Computed values

Calculations on Bi on Nb's site in amorphous Nb2O5 (mean over sites, Fermi level at the valence band's top, against rhombohedral Bi and bcc Nb) with DFT-r2SCAN (remark: the same calculation in HSE06 failed its lab check; a learned potential made the glass) yield an E_f (q = +1) of 6.43 eV, an E_f (q = 0) of 7.35 eV, an E_f (q = -1) of 9.15 eV, an E_f (q = -2) of 9.75 eV and an E_f (q = -3) of 12.98 eV.
With MACE-MPA-0 (machine-learned potential), we obtain for PtNi2Cu3 in P-6m2, hexagonal a mean atomic volume of 13 Å^3/atom.